Simulation summary

We ran r²SCAN+rVV10 on the (101̄) surface plane of N2 O6 Pd1 [P2₁/c, monoclinic] (outermost layer half a layer of O, subsurface N, O, half a layer of O, half a layer of O, Pd, N, O, half a layer of O and 2 O) and found that its outer atoms move out from slab middle (O) is -0.52 Å.